{"compound": "PdSn2", "space_group": "Fm-3m", "method": "r2SCAN meta-GGA", "cell volume V [Å³]": 272.2, "number of atoms in the cell": 12}
{"compound": "Nb3W2Mo", "space_group": "P2/m", "method": "r2SCAN meta-GGA", "cell volume V (6 atoms) [Å³]": 100.6}
{"compound": "Ga2C", "space_group": "P63/mmc", "method": "GGA-PBEsol", "cell volume V [Å³]": 81.32, "number of atoms in the cell": 6}
{"compound": "K5PS", "space_group": "P4/mmm", "method": "r2SCAN meta-GGA", "cell volume V (Z = 1) [Å³]": 224.8, "volume per atom [Å³]": 32.12}
{"compound": "Ag4CuAuV2Te8", "space_group": "I-4m2", "method": "PET-OMat-S (machine-learned potential)", "cell volume V (32 atoms) [Å³]": 1034}
{"compound": "ZrFe6Ga6", "space_group": "Immm", "method": "r2SCAN meta-GGA", "cell volume V [Å³]": 362.2, "number of atoms in the cell": 26}
{"compound": "HfTaCN", "space_group": "P4/mmm", "method": "r2SCAN meta-GGA", "cell volume V (4 atoms) [Å³]": 45.48}
{"compound": "AgZn2InS4", "space_group": "Pmn21", "method": "r2SCAN meta-GGA", "cell volume V (16 atoms) [Å³]": 351.0}
{"compound": "CrSi", "space_group": "P213", "method": "r2SCAN meta-GGA", "cell volume V [Å³]": 94.62, "number of formula units Z": 4}
{"compound": "M′-NdTaO4", "method": "r2SCAN meta-GGA", "cell volume V (Z = 2) [Å³]": 159.0}
{"compound": "MgGeBi2", "space_group": "I-42d", "method": "PET-OMat-S (machine-learned potential)", "cell volume V [Å³]": 575.0, "number of atoms in the cell": 16}
{"compound": "ordered GeS0.4Se0.2Te0.4", "space_group": "C2/m", "method": "r2SCAN meta-GGA", "cell volume V [Å³]": 458.3, "number of atoms in the cell": 20, "volume per atom [Å³]": 22.92}